DFT results

monoclinic K2Al2O3F2 (C2/m), mobile holes (h⁺) by r²SCAN with spin–orbit coupling => thermopower at 600 K for a doping level of 1e+18 cm⁻³ 734 μV K⁻¹, thermopower at 600 K for a doping level of 1e+19 cm⁻³ 536 μV K⁻¹, thermopower at 600 K for a doping level of 1e+20 cm⁻³ 338 μV K⁻¹, thermopower at 600 K for a doping level of 1e+21 cm⁻³ 141 μV K⁻¹
InAlO3 (P63/mmc), electrons by r²SCAN with spin–orbit coupling => thermopower at 600 K for a doping level of 1e+18 cm⁻³ -426 μV K⁻¹, thermopower at 600 K for a doping level of 1e+19 cm⁻³ -233 μV K⁻¹, thermopower at 600 K for a doping level of 1e+20 cm⁻³ -84 μV K⁻¹
rhombohedral BiMg2ScO6 (R3), conduction-band electrons by HSE06 with spin–orbit coupling => thermopower at 600 K for a doping level of 1e+18 cm⁻³ -518 μV K⁻¹, thermopower at 600 K for a doping level of 1e+19 cm⁻³ -322 μV K⁻¹, thermopower at 600 K for a doping level of 1e+20 cm⁻³ -146 μV K⁻¹, thermopower at 600 K for a doping level of 1e+21 cm⁻³ -57 μV K⁻¹
CuZn2GaS4 (I-42m), electrons by r²SCAN with spin–orbit coupling => thermopower at 600 K for a doping level of 1e+18 cm⁻³ -375 μV K⁻¹, thermopower at 600 K for a doping level of 1e+19 cm⁻³ -189 μV K⁻¹, thermopower at 600 K for a doping level of 1e+20 cm⁻³ -61 μV K⁻¹
orthorhombic In2SnO5 (Cmcm), mobile holes (h⁺) by HSE06 with spin–orbit coupling => thermopower at 600 K for a doping level of 1e+18 cm⁻³ 769 μV K⁻¹, thermopower at 600 K for a doping level of 1e+19 cm⁻³ 571 μV K⁻¹, thermopower at 600 K for a doping level of 1e+20 cm⁻³ 373 μV K⁻¹, thermopower at 600 K for a doping level of 1e+21 cm⁻³ 183 μV K⁻¹
Y2AlF9 (P-3m1), holes by HSE06 with spin–orbit coupling => thermopower at 600 K for a doping level of 1e+18 cm⁻³ 859 μV K⁻¹, thermopower at 600 K for a doping level of 1e+19 cm⁻³ 660 μV K⁻¹, thermopower at 600 K for a doping level of 1e+20 cm⁻³ 462 μV K⁻¹, thermopower at 600 K for a doping level of 1e+21 cm⁻³ 263 μV K⁻¹
orthorhombic molybdic anhydride (Pna2_1), conduction-band electrons by r²SCAN with spin–orbit coupling => thermopower at 600 K for a doping level of 1e+18 cm⁻³ -684 μV K⁻¹, thermopower at 600 K for a doping level of 1e+19 cm⁻³ -487 μV K⁻¹, thermopower at 600 K for a doping level of 1e+20 cm⁻³ -295 μV K⁻¹, thermopower at 600 K for a doping level of 1e+21 cm⁻³ -119 μV K⁻¹
BaGeSi3O9 (P-6c2), holes by HSE06 with spin–orbit coupling => thermopower at 600 K for a doping level of 1e+18 cm⁻³ 758 μV K⁻¹, thermopower at 600 K for a doping level of 1e+19 cm⁻³ 560 μV K⁻¹, thermopower at 600 K for a doping level of 1e+20 cm⁻³ 361 μV K⁻¹, thermopower at 600 K for a doping level of 1e+21 cm⁻³ 168 μV K⁻¹
tetragonal Sr3Lu2O6 (I4/mmm), mobile holes (h⁺) by HSE06 with spin–orbit coupling => thermopower at 600 K for a doping level of 1e+18 cm⁻³ 722 μV K⁻¹, thermopower at 600 K for a doping level of 1e+19 cm⁻³ 524 μV K⁻¹, thermopower at 600 K for a doping level of 1e+20 cm⁻³ 331 μV K⁻¹, thermopower at 600 K for a doping level of 1e+21 cm⁻³ 169 μV K⁻¹
defect chalcopyrite cadmium aluminum sulfide (I-4), conduction-band electrons by r²SCAN with spin–orbit coupling => thermopower at 600 K for a doping level of 1e+18 cm⁻³ -427 μV K⁻¹, thermopower at 600 K for a doping level of 1e+19 cm⁻³ -235 μV K⁻¹, thermopower at 600 K for a doping level of 1e+20 cm⁻³ -84 μV K⁻¹
rhombohedral AuAlS2 (R-3m), mobile holes (h⁺) by HSE06 with spin–orbit coupling => thermopower at 600 K for a doping level of 1e+18 cm⁻³ 733 μV K⁻¹, thermopower at 600 K for a doping level of 1e+19 cm⁻³ 535 μV K⁻¹, thermopower at 600 K for a doping level of 1e+20 cm⁻³ 340 μV K⁻¹, thermopower at 600 K for a doping level of 1e+21 cm⁻³ 170 μV K⁻¹
double perovskite Sr2InSbO6, conduction-band electrons by HSE06 with spin–orbit coupling => thermopower at 600 K for a doping level of 1e+18 cm⁻³ -448 μV K⁻¹, thermopower at 600 K for a doping level of 1e+19 cm⁻³ -254 μV K⁻¹, thermopower at 600 K for a doping level of 1e+20 cm⁻³ -94 μV K⁻¹
tetragonal ordered Mg0.4Cd0.6Se (I-4m2), conduction-band electrons by r²SCAN with spin–orbit coupling => thermopower at 600 K for a doping level of 1e+18 cm⁻³ -351 μV K⁻¹, thermopower at 600 K for a doping level of 1e+19 cm⁻³ -168 μV K⁻¹, thermopower at 600 K for a doping level of 1e+20 cm⁻³ -50 μV K⁻¹
orthorhombic potassium tetrahydridozincate (Pnma), mobile holes (h⁺) by r²SCAN with spin–orbit coupling => thermopower at 600 K for a doping level of 1e+18 cm⁻³ 723 μV K⁻¹, thermopower at 600 K for a doping level of 1e+19 cm⁻³ 525 μV K⁻¹, thermopower at 600 K for a doping level of 1e+20 cm⁻³ 328 μV K⁻¹, thermopower at 600 K for a doping level of 1e+21 cm⁻³ 140 μV K⁻¹
Pd2OF2 (I41/amd), holes by r²SCAN with spin–orbit coupling (remark: The undoped crystal's own electrons and holes change the coefficient by 10 μV/K or more up to 10¹⁹ per cm³ at 900 K, and the second set's often at heavier doping and lower temperature too. Those values, of which some even have their sign reversed, hang on the gap, and on giving electrons and holes the same relaxation time. r2SCAN usually makes a gap too narrow. HSE06 gives these bands a gap of 2.87 eV; The holes are so heavy that they may hop rather than move in bands, which the calculation assumes) => thermopower at 600 K for a doping level of 1e+18 cm⁻³ 876 μV K⁻¹, thermopower at 600 K for a doping level of 1e+19 cm⁻³ 679 μV K⁻¹, thermopower at 600 K for a doping level of 1e+20 cm⁻³ 481 μV K⁻¹, thermopower at 600 K for a doping level of 1e+21 cm⁻³ 282 μV K⁻¹
rhombohedral Ba2NF (R-3m), conduction-band electrons by r²SCAN with spin–orbit coupling (remark: The undoped crystal's own electrons and holes change the coefficient by 10 μV/K or more up to 10¹⁸ per cm³ at 900 K, and the second set's often at heavier doping and lower temperature too. Those values hang on the gap, and on giving electrons and holes the same relaxation time. r2SCAN usually makes a gap too narrow. HSE06 gives these bands a gap of 1.89 eV) => thermopower at 600 K for a doping level of 1e+18 cm⁻³ -617 μV K⁻¹, thermopower at 600 K for a doping level of 1e+19 cm⁻³ -419 μV K⁻¹, thermopower at 600 K for a doping level of 1e+20 cm⁻³ -227 μV K⁻¹, thermopower at 600 K for a doping level of 1e+21 cm⁻³ -77 μV K⁻¹
cubic double perovskite Sr2ZnMoO6, mobile holes (h⁺) by HSE06 with spin–orbit coupling => thermopower at 600 K for a doping level of 1e+18 cm⁻³ 810 μV K⁻¹, thermopower at 600 K for a doping level of 1e+19 cm⁻³ 611 μV K⁻¹, thermopower at 600 K for a doping level of 1e+20 cm⁻³ 413 μV K⁻¹, thermopower at 600 K for a doping level of 1e+21 cm⁻³ 218 μV K⁻¹
NbSbO4 (Pna21), holes by HSE06 with spin–orbit coupling => thermopower at 600 K for a doping level of 1e+18 cm⁻³ 733 μV K⁻¹, thermopower at 600 K for a doping level of 1e+19 cm⁻³ 535 μV K⁻¹, thermopower at 600 K for a doping level of 1e+20 cm⁻³ 336 μV K⁻¹, thermopower at 600 K for a doping level of 1e+21 cm⁻³ 140 μV K⁻¹
hexagonal dirubidium disulfide (P-62m), conduction-band electrons by r²SCAN with spin–orbit coupling => thermopower at 600 K for a doping level of 1e+18 cm⁻³ -568 μV K⁻¹, thermopower at 600 K for a doping level of 1e+19 cm⁻³ -372 μV K⁻¹, thermopower at 600 K for a doping level of 1e+20 cm⁻³ -191 μV K⁻¹, thermopower at 600 K for a doping level of 1e+21 cm⁻³ -89 μV K⁻¹
rhombohedral caesium bromate (R3m), conduction-band electrons by HSE06 with spin–orbit coupling => thermopower at 600 K for a doping level of 1e+18 cm⁻³ -601 μV K⁻¹, thermopower at 600 K for a doping level of 1e+19 cm⁻³ -404 μV K⁻¹, thermopower at 600 K for a doping level of 1e+20 cm⁻³ -222 μV K⁻¹, thermopower at 600 K for a doping level of 1e+21 cm⁻³ -99 μV K⁻¹
monoclinic CaScAlSiO6 (C2), mobile holes (h⁺) by r²SCAN with spin–orbit coupling (remark: The holes are so heavy that they may hop rather than move in bands, which the calculation assumes) => thermopower at 600 K for a doping level of 1e+18 cm⁻³ 796 μV K⁻¹, thermopower at 600 K for a doping level of 1e+19 cm⁻³ 598 μV K⁻¹, thermopower at 600 K for a doping level of 1e+20 cm⁻³ 399 μV K⁻¹, thermopower at 600 K for a doping level of 1e+21 cm⁻³ 197 μV K⁻¹
hexagonal Sr7H12Cl2 (P-6), conduction-band electrons by HSE06 with spin–orbit coupling => thermopower at 600 K for a doping level of 1e+18 cm⁻³ -767 μV K⁻¹, thermopower at 600 K for a doping level of 1e+19 cm⁻³ -569 μV K⁻¹, thermopower at 600 K for a doping level of 1e+20 cm⁻³ -371 μV K⁻¹, thermopower at 600 K for a doping level of 1e+21 cm⁻³ -180 μV K⁻¹
orthorhombic ZnBeS2 (Pmn2_1), mobile holes (h⁺) by r²SCAN with spin–orbit coupling => thermopower at 600 K for a doping level of 1e+18 cm⁻³ 614 μV K⁻¹, thermopower at 600 K for a doping level of 1e+19 cm⁻³ 416 μV K⁻¹, thermopower at 600 K for a doping level of 1e+20 cm⁻³ 220 μV K⁻¹, thermopower at 600 K for a doping level of 1e+21 cm⁻³ 80 μV K⁻¹
cubic lanthanum sesquioxide, conduction-band electrons by HSE06 with spin–orbit coupling => thermopower at 600 K for a doping level of 1e+18 cm⁻³ -520 μV K⁻¹, thermopower at 600 K for a doping level of 1e+19 cm⁻³ -324 μV K⁻¹, thermopower at 600 K for a doping level of 1e+20 cm⁻³ -145 μV K⁻¹
trigonal Mg2ZnO3 (P-3m1), conduction-band electrons by r²SCAN with spin–orbit coupling => thermopower at 600 K for a doping level of 1e+18 cm⁻³ -445 μV K⁻¹, thermopower at 600 K for a doping level of 1e+19 cm⁻³ -252 μV K⁻¹, thermopower at 600 K for a doping level of 1e+20 cm⁻³ -92 μV K⁻¹
CaIn2 (P63/mmc), holes by r²SCAN with spin–orbit coupling (remark: The undoped crystal's own electrons and holes change the coefficient by 10 μV/K or more up to 10²⁰ per cm³ at 300 K, up to 10²¹ at 600 K and up to 10²¹ at 900 K, and the second set's often at heavier doping and lower temperature too. Those values, of which some even have their sign reversed, hang on the overlap, and on giving electrons and holes the same relaxation time. r2SCAN can close a real gap. HSE06 gives these bands no gap) => thermopower at 600 K for a doping level of 1e+18 cm⁻³ -28 μV K⁻¹, thermopower at 600 K for a doping level of 1e+19 cm⁻³ -28 μV K⁻¹, thermopower at 600 K for a doping level of 1e+20 cm⁻³ -24 μV K⁻¹, thermopower at 600 K for a doping level of 1e+21 cm⁻³ 20 μV K⁻¹
NZP-type CdZr4(PO4)6, mobile holes (h⁺) by HSE06 with spin–orbit coupling => thermopower at 600 K for a doping level of 1e+18 cm⁻³ 712 μV K⁻¹, thermopower at 600 K for a doping level of 1e+19 cm⁻³ 514 μV K⁻¹, thermopower at 600 K for a doping level of 1e+20 cm⁻³ 316 μV K⁻¹, thermopower at 600 K for a doping level of 1e+21 cm⁻³ 127 μV K⁻¹
cubic Ba2PdTiO6 (Fm-3m), conduction-band electrons by r²SCAN with spin–orbit coupling (remark: The undoped crystal's own electrons and holes change the coefficient by 10 μV/K or more up to 10¹⁸ per cm³ at 600 K and up to 10¹⁹ at 900 K, and the second set's often at heavier doping and lower temperature too. Those values hang on the gap, and on giving electrons and holes the same relaxation time. r2SCAN usually makes a gap too narrow. HSE06 gives these bands a gap of 2.05 eV) => thermopower at 600 K for a doping level of 1e+18 cm⁻³ -661 μV K⁻¹, thermopower at 600 K for a doping level of 1e+19 cm⁻³ -478 μV K⁻¹, thermopower at 600 K for a doping level of 1e+20 cm⁻³ -280 μV K⁻¹, thermopower at 600 K for a doping level of 1e+21 cm⁻³ -91 μV K⁻¹
orthorhombic lithium metatantalate (Pnma), mobile holes (h⁺) by r²SCAN with spin–orbit coupling => thermopower at 600 K for a doping level of 1e+18 cm⁻³ 792 μV K⁻¹, thermopower at 600 K for a doping level of 1e+19 cm⁻³ 594 μV K⁻¹, thermopower at 600 K for a doping level of 1e+20 cm⁻³ 396 μV K⁻¹, thermopower at 600 K for a doping level of 1e+21 cm⁻³ 206 μV K⁻¹
monoclinic diarsenic triselenide (C2/m), conduction-band electrons by HSE06 with spin–orbit coupling => thermopower at 600 K for a doping level of 1e+18 cm⁻³ -499 μV K⁻¹, thermopower at 600 K for a doping level of 1e+19 cm⁻³ -303 μV K⁻¹, thermopower at 600 K for a doping level of 1e+20 cm⁻³ -130 μV K⁻¹, thermopower at 600 K for a doping level of 1e+21 cm⁻³ -62 μV K⁻¹
orthorhombic Ga5As3S3 (Pmm2), mobile holes (h⁺) by r²SCAN with spin–orbit coupling => thermopower at 600 K for a doping level of 1e+18 cm⁻³ 504 μV K⁻¹, thermopower at 600 K for a doping level of 1e+19 cm⁻³ 306 μV K⁻¹, thermopower at 600 K for a doping level of 1e+20 cm⁻³ 118 μV K⁻¹, thermopower at 600 K for a doping level of 1e+21 cm⁻³ 51 μV K⁻¹
cubic perovskite caesium magnesium fluoride, conduction-band electrons by HSE06 with spin–orbit coupling => thermopower at 600 K for a doping level of 1e+18 cm⁻³ -477 μV K⁻¹, thermopower at 600 K for a doping level of 1e+19 cm⁻³ -282 μV K⁻¹, thermopower at 600 K for a doping level of 1e+20 cm⁻³ -112 μV K⁻¹